Formula & Space group & System & Functional & Result \\
\hline
NiPd5Cu2 & Pbam & - & r2SCAN & average atomic basin volume of nickel from Bader analysis 10.9 Å³; average atomic basin volume of palladium from Bader analysis 15.3 Å³; average atomic basin volume of copper from Bader analysis 11.0 Å³ \\
AcCu$_2$Ge$_2$Y & P$\bar{3}$m1 & - & r2SCAN & perceptual lightness L* 74; colour parameter a* 3; CIE 1976 b* coordinate 10; chroma (C*$_{ab}$) 11 \\
P$_2$S$_3$ & Pmn2$_1$ & evaluated at temperature T = 300 K & r2SCAN+rVV10 & cubic anharmonicity of the forces at classical thermal amplitudes as a percentage of the harmonic term 16; four-phonon percentage of the total scattering rate of heat-carrying phonons 8; wave-like tunneling share of κ$_L$ in percent 4 \\
Hf2SiGeO8 & Pmma & - & SevenNet-0 (machine-learned potential) & atomic volume 10.7 A^3/atom \\
Br$_2$CdFRb & P2$_1$/m & - & r2SCAN+rVV10 & formation energy -1.85 eV per atom \\
CaCsN$_3$O$_6$ & R3 & - & r2SCAN & constant-volume specific heat capacity at 298 K 0.635 kJ/(kg K) \\
CaPb$_3$ & Pm$\bar{3}$m & (110) surface plane, outermost layer 2 Pb, subsurface CaPb & r2SCAN & workfunction 3.84 eV \\
Mo$_{0.238}$Cr$_{0.762}$Si$_2$ & P6$_2$22 & randomly mixed alloy & HSE06 & E$_c$(K) − E$_{VBM}$ 1.52 eV \\